Simulation summary

| Formula | Space group | Case | Method | Remark | Result |
|---|---|---|---|---|---|
| Os<sub>3</sub>Te<sub>8</sub> | R-3, No. 148 | - | r²SCAN | - | shear modulus of elasticity 56.7 GPa; modulus of elasticity 136 GPa |
| ZnBeS<sub>2</sub> | P-4m2, No. 115 | uniaxial strain ∥ [100]: -2.4% | GGA-PBEsol | without LO-TO splitting | highest phonon wavenumber at q = 0 (without LO–TO splitting) 578 1/cm |
| Cu<sub>14</sub>Pt<sub>3</sub>Y<sub>2</sub> | R3m, No. 160 | - | r²SCAN | - | density ρ 10.31 g cm⁻³; energy above the convex hull of competing phases 18 meV atom⁻¹; cohesive energy E<sub>c</sub> 4.51 eV/atom; total DOS at the Fermi energy 0.30 per eV per atom |
| (Na, O) defect pair in the Ga<sub>24</sub>In<sub>12</sub>N<sub>36</sub> layer (d = 25 nm) | - | - | VASP (HSE06 on PBE+U geometries) | - | energy level above the valence-band maximum (VBM) 0.8729 eV; barrier to non-radiative electron capture 0.236 eV; decimal logarithm of the non-radiative Shockley–Read–Hall lifetime -6.83 s |
| Ni<sub>2</sub>ScSi<sub>2</sub> | I4/mmm, No. 139 | - | GGA-PBEsol | - | volume 14 Å^3/atom |
| Mg<sub>6</sub>SbPN<sub>2</sub> | I4/mmm, No. 139 | - | r²SCAN | - | high-frequency dielectric constant ε<sub>∞</sub> (r2SCAN) 8.92 |
| NiTlBrCl<sub>2</sub> | I4/mcm, No. 140 | - | r2SCAN+U+rVV10 | - | formation energy per atom -0.9 eV/atom |
| Co<sub>5</sub>Cu<sub>2</sub>Li<sub>2</sub>O<sub>10</sub> | P-3m1, No. 164 | - | r²SCAN | - | density ρ 5.78 g cm⁻³; energy above the convex hull of competing phases 42 meV atom⁻¹; cohesive energy E<sub>c</sub> 4.68 eV/atom; total DOS at the Fermi energy 0.16 per eV per atom |
| alpha-gallium nitride | - | -3% equibiaxial strain in (0001) | GGA-PBE | - | strain energy E<sub>s</sub> 30.31 meV atom⁻¹; mean biaxial stress (tension positive) -13.49 GPa |
| LaNaTe<sub>2</sub> | R-3m, No. 166 | element: Na | r2SCAN, harmonic | - | min. optical phonon freq. at Γ (DFT-r2SCAN, neg. if imag.) 87 1/cm; r2SCAN maximum zone-center phonon frequency without the nonanalytic correction 156 1/cm; DFT (r2SCAN) frequency of the lowest-lying period-doubling lattice mode (imaginary taken as negative) 27 1/cm; frequency of the most unstable phonon mode from r2SCAN (negative, or 0 if all modes are stable) 0 1/cm; highest phonon frequency calculated with r2SCAN 172 1/cm; average phonon frequency ⟨ω⟩ calculated with r2SCAN 97 1/cm |
| Zn2PI | I-42d | - | r²SCAN | - | formation energy per atom -0.5 eV/atom |
| cesium hexabromoniobate(V) (CsNbBr<sub>6</sub>) | F-43m, No. 216 | temperature: 600, doping: 21 | r²SCAN | - | calculated bandgap including spin-orbit coupling (negative if the bands overlap) 1.55 eV |